Zr4InN in P2/m
functional: r²SCAN
heat of formation: -0.80 eV atom⁻¹

CuAg5ZnO8 in Immm
functional: PBEsol+DMFT
largest screened d-shell local moment in the paramagnetic phase: 0.000 Bohr magnetons
largest instantaneous d-shell moment m_inst: 0.338 Bohr magnetons
quasiparticle mass renormalisation: 1.000

interface of Cd0.875Mg0.125Se0.25Te0.75 with InSb on InSb(110)
functional: HSE06 + SOC
valence band lineup (Cd0.875Mg0.125Se0.25Te0.75 measured from InSb): -0.857 eV
calculated band gap of Cd0.875Mg0.125Se0.25Te0.75: 1.203 eV
calculated band gap of InSb: 0.077 eV

MgCoNi2C in P4/mmm
functional: OFR2
near-Fermi-level density of states (DOS, window half-width ≈ 0.2 eV): 0.672 states/eV per atom

K3USn2S6 in C2/m
functional: r²SCAN+rVV10
ΔE_hull: 4 meV per atom
cohesive energy: 4.12 eV atom⁻¹
density ρ: 4.09 g/cc
energy of formation including the spin-orbit interaction: -1.279 eV atom⁻¹

Zr2Ti2C3 in C2/m
functional: r²SCAN
volume: 13.4 Å³ per atom

La3Au in P4/mmm
functional: PBEsol
c13: 29.92 GPa
c33: 40.55 GPa
c44: 28.73 GPa
orientationally averaged unscreened plasma frequency: 4.534 eV
intraband plasma frequency ωp (E ∥ ab): 4.819 eV
Drude plasma frequency for light polarized along c: 3.901 eV

Ti6CoPd in I4/mmm
functional: SevenNet-l3i5 (machine-learned potential)
remark: doubtful: it relaxed to a cell whose proportions differ from the given one's by over 8%
heat of formation: -0.27 eV atom⁻¹